Calculations on Sr3Ga2O5Cl2 (P212121) with r2SCAN + SOC yield a valence spin splitting of 0.00 meV and a conduction spin splitting of 0.00 meV.
With r2SCAN + SOC, we obtain for RbMgAlS3 (Cmcm) a valence spin splitting of 0.00 meV, a valence spin splitting coefficient α of 0.00 eV Å, a conduction spin splitting of 0.00 meV and a conduction spin splitting coefficient α of 0.00 eV Å.
With r2SCAN + SOC, we obtain for BaMg2OsH8 (P42/mmc) a valence spin splitting of 0.00 meV, a valence spin splitting coefficient α of 0.00 eV Å, a conduction spin splitting of 0.00 meV and a conduction spin splitting coefficient α of 0.00 eV Å.
Calculations on Rb2Tl2PdO6 (C2/m) with r2SCAN + SOC yield a valence spin splitting of 0.00 meV, a valence spin splitting coefficient α of 0.00 eV Å, a conduction spin splitting of 0.00 meV and a conduction spin splitting coefficient α of 0.00 eV Å.